DFT results

LaNi3Rh2 (Cmmm) was studied in r2SCAN meta-GGA (remark: the magnetic order is undecided), where its M_tot equals 0.00 μB per formula unit. Within r2SCAN meta-GGA, Na2TiO3 (Pca21, #29) is found to have a M_tot of 0.00 μB per formula unit. TaNbCo4Ga2 (P4/mmm) was studied in WC (remark: another spin order may be lower), where its M_tot equals 3.98 μB per formula unit. Rb4Co3ZnF12 (Cmmm, #65) was studied in r2SCAN meta-GGA (remark: another spin order may be lower), where its M_tot equals 3.0 μB per formula unit. Within r2SCAN+SOC, Ce2S2Te (I4/mmm, #139) (remark: another spin order may be lower) is found to have a M_tot of 1.97 μB per formula unit. TaRe2S5Se (P3m1, #156) was studied in r2SCAN+SOC (remark: another spin order may be lower), where its M_tot equals 1.32 μB per formula unit. Mn5Al2Si3 (P4mm, #99) was studied in r2SCAN meta-GGA, where its M_tot equals 3.65 μB per formula unit. Sc3Pd2Pt6Sn4 (R-3m, #166) was studied in r2SCAN meta-GGA, where its M_tot equals 0.00 μB per formula unit. Within r2SCAN meta-GGA, Y4CoIr3Al4 (Pm) is found to have a M_tot of 0.00 μB per formula unit. Within r2SCAN meta-GGA, GaAl3As4 (R3m) is found to have a M_tot of 0.00 μB per formula unit. Within r2SCAN+U, Ba2CoReO6 (Fm-3m) is found to have a M_tot of 2.0 μB per formula unit. Within DFT-LDA, Fe3Ni2 (P4/mmm, #123) is found to have a M_tot of 7.98 μB per formula unit. tetratin triphosphide (R-3m, #166) was studied in r2SCAN meta-GGA, where its M_tot equals 0.00 μB per formula unit. Ni2ThO4 (P4/nmm, #129) was studied in r2SCAN+U, where its M_tot equals 0.00 μB per formula unit. Within DFT (PBE), Ta2AlB6 (P6/mmm, #191) is found to have a M_tot of 0.00 μB per formula unit. Ca3CdPb2 (P-3m1) was studied in DFT (PBE), where its M_tot equals 0.00 μB per formula unit. Within DFT (PBEsol), ZrTiCrC (P-6m2) is found to have a M_tot of 0.48 μB per formula unit. Within r2SCAN+rVV10, Ca4Se3Cl2 (C2/m, #12) is found to have a M_tot of 0.00 μB per formula unit. KCu4S4 (P-3m1, #164) was studied in r2SCAN meta-GGA, where its M_tot equals 0.00 μB per formula unit. Within DFT (PBEsol), dicobalt germanide (Pnma, #62) is found to have a M_tot of 0.79 μB per formula unit. Fe5Si2P (Cmcm, #63) was studied in r2SCAN meta-GGA, where its M_tot equals 0.00 μB per formula unit. Within HSE06 hybrid DFT, aragonite CaCO3 (Pnma) is found to have a M_tot of 0.00 μB per formula unit. Cu11O8(AsO4)2 (P-1) was studied in r2SCANh, where its M_tot equals 1.00 μB per formula unit. Fe2MnGa (Cmcm) was studied in r2SCAN meta-GGA, where its M_tot equals 8.4 μB per formula unit.